Calculated properties

Calculations on Nb2Fe5SiB2 [No. 127] with r2SCAN yield a plasma frequency of 2.21 eV, a rms Fermi velocity of 2.53 ×10⁵ m/s, a resistivity times mean free path of 28.5 ×10⁻¹⁶ Ω m², a lowest plasma frequency of 1.23 eV, a highest plasma frequency of 3.41 eV and a resistivity times mean free path along best axis of 13.7 ×10⁻¹⁶ Ω m². With r2SCAN, we obtain for CeHf3O8 [No. 2] a shear modulus of 68 GPa and a Young's modulus of 173 GPa.